With r2SCAN meta-GGA, we obtain for NbPt12Sn3 [P4/mmm] an average interband contribution to Im(ε) in the 800–2500 nm range of 26. With r2SCAN meta-GGA, we obtain for HfPt₂Zn [Pmmn, #59] an average interband contribution to Im(ε) in the 800–2500 nm range of 25. With r2SCAN meta-GGA, we obtain for MgPt2Cu [Cmmm] an average interband contribution to Im(ε) in the 800–2500 nm range of 24.